When GaAlPAs [Pmm2] is calculated with DFT-LDA, the unit cell volume is 85.24 Å³ and the number of atoms in the cell is 4.